Computed values

- NiPtIrSi3 (space group R3m): HSE06 unit cell volume (hexagonal axes, Z = 3) 266.0 Å³
- VMgLiO4 (space group I-4): r²SCAN+D3 unit cell volume (14 atoms) 178.1 Å³
- W3O12S (space group P2_1/c): HSE06+D3 unit cell volume 815.4 Å³, number of formula units Z 4, volume per atom 12.74 Å³
- HfZrPb2O6 (space group P4/mmm): MACE-MPA-0 (machine-learned potential) unit cell volume 146.3 Å³, number of formula units Z 1, volume per atom 14.63 Å³
- ZnSiO3 ilmenite: r²SCANh unit cell volume (hexagonal axes) 266.7 Å³, number of formula units Z 6
- NiCoZrSi2 (space group I-4m2): MS-PBEl unit cell volume 135.6 Å³, number of formula units Z 2
- ordered Mg0.5Zn0.5O (space group P-4m2): PBE unit cell volume (4 atoms) 49.08 Å³
- Cu6GeWSe8 (space group F-43m): PBEsol unit cell volume 1358 Å³, number of atoms in the cell 64, volume per atom 21.22 Å³